Calculated properties

HfZrLiZn (P4mm) was studied in r²SCAN, where its unit-cell volume equals 72.60 Å³, its number of formula units Z equals 1 and its volume per atom equals 18.15 Å³.
Within r2SCAN+D3(BJ), AlIn3P3As (Cm) is found to have a unit-cell volume of 393.6 Å³ and a number of atoms in the cell of 16.
LaIrRhSb2 (P4/nmm) was studied in SevenNet-l3i5 (machine-learned potential), where its unit-cell volume (Z = 2) equals 222.2 Å³.
LuAgO2 (P63/mmc) was studied in BEEF-vdW, where its unit-cell volume equals 131.1 Å³ and its number of atoms in the cell equals 8.
W5Mo (Cmmm) was studied in PBE, where its unit-cell volume equals 193.2 Å³ and its number of formula units Z equals 2.
Al8YCa3 (P3m1) was studied in PBEsol, where its unit-cell volume (12 atoms) equals 246.7 Å³ and its volume per atom equals 20.56 Å³.
ordered TiI2.5Br0.5 (Amm2) was studied in r2SCAN+D3(BJ), where its unit-cell volume equals 554.4 Å³ and its number of atoms in the cell equals 16.
In2MgLa (Fm-3m) was studied in r²SCAN, where its unit-cell volume equals 429.4 Å³, its number of atoms in the cell equals 16 and its volume per atom equals 26.84 Å³.
Within r²SCAN, PbHgZnTe3 (I4mm) is found to have a unit-cell volume (12 atoms) of 349.5 Å³.
Within PBEsol, SnFeCe3 (Pm-3m) is found to have a unit-cell volume (5 atoms) of 124.1 Å³.
Ni2LuGe2 (I4/mmm) was studied in r²SCAN, where its unit-cell volume equals 154.1 Å³, its number of atoms in the cell equals 10 and its volume per atom equals 15.41 Å³.
Within vdW-DF, Sn2Lu2O7 (C2/m) is found to have a unit-cell volume (22 atoms) of 368.3 Å³.